At the DFT-PBEsol level, monoclinic ordered AlP0.6As0.4 (Cm, #8) shows a cell volume V (20 atoms) of 427.4 Å³.